Computed values

Formula  Space group  Theory  Result
Ti7Mg14O12N9  #164  r²SCAN  volume of the unit cell (42 atoms) 396.5 Å³; volume per atom 9.440 Å³
α-quartz GeO2  #152  rigid-ion Morse (force field)  unit cell volume 149.6 Å³; number of formula units Z 3